When a native N interstitial in Al0.5N0.5 glass (site-to-site average) is calculated with hybrid DFT (HSE06) (remark: this method missed its lab check in oxides; a learned potential made the glass; only 1 of 6 sites gave a value), the vertical charge transition level above the VBM, charge -1 to 0 is 0.10 eV and the vertical charge transition level below the CBM, charge -1 to 0 is 3.32 eV. When the interface between Ta(110) and polar orthorhombic hafnia-structured ZrO2(210) is calculated with r2SCAN+rVV10 (remark: this method failed a lab check: a work of adhesion's change between two substrates), the interface separation energy is 1.84 J m⁻², the work of adhesion (capped at twice the metal surface energy) is 1.84 J m⁻² and the wetting angle is 111 °. We ran r2SCAN+rVV10 on BaSrOTe [P4/nmm, No. 129] and found that its atomic volume is 29.2 A^3/atom. When In6Se5S [P3m1, No. 156] is calculated with r2SCAN+D3(BJ), the lattice parameter a is 3.998 Å and the c-axis length is 25.14 Å. When ZrFe3Zn9 [C2/m, No. 12] is calculated with DFT (r2SCAN), the occupation n_4d per Zr atom is 3.6, the band center ε_4d − E_F of occupied Zr states is -1.96 eV, the occupation n_3d per Fe atom is 6.9, the band center ε_3d − E_F of occupied Fe states is -2.61 eV, the occupation n_3d per Zn atom is 10 and the band center ε_3d − E_F of occupied Zn states is -7.54 eV. We ran DFT (r2SCAN) on Ti5Ni3 [I4/mcm] and found that its ΔE_f is -0.26 eV atom⁻¹. We ran DFT (r2SCAN) on Lu3AlO6 [Cmc21, No. 36] and found that its specific isochoric heat capacity c_v at T = 298 K is 0.293 J g⁻¹ K⁻¹. When ordered Ba0.7Ca0.3 [Amm2, No. 38] is calculated with DFT (r2SCAN), the ρ is 3.05 g/cm^3.